First-principles data

With derived from diffusion Monte Carlo on cohesion (with LDA's fixed nodes) and from the RPA on formation and cohesion (on r2SCAN's orbitals), we obtain for rhombohedral Se [R-3, rhombohedral] a shortfall of the RPA's cohesive energy of 0.10 eV per atom.

With derived from diffusion Monte Carlo on cohesion (with LDA's fixed nodes) and from the RPA on formation and cohesion (on r2SCAN's orbitals), we obtain for monoclinic CaSb2F8 [C2, monoclinic] a shortfall of the RPA's cohesive energy of 0.23 eV per atom.